Computed values

SnIn2Cu2Sb [No. 160], on the lattice of Au2In2SnSb
functional: PBEsol
bulk modulus B: 34 GPa